We ran MACE-MPA-0 (machine-learned potential) on rhombohedral copper(II) stannate (CuSnO₃) [R3̄, no. 148] and found that its cell volume (hexagonal axes, Z = 6) is 351.3 Å³.
We ran r2SCAN on monoclinic Ga₄As₂O₉ [P2/m, no. 10] and found that its unit cell volume is 726.6 Å³, its number of atoms in the cell is 60 and its volume per atom is 12.11 Å³.